First-principles data

Within DFT (r2SCAN), monoclinic MgCu₃Al₉ (C2/m) is found to have a formation enthalpy of -0.07 eV atom⁻¹.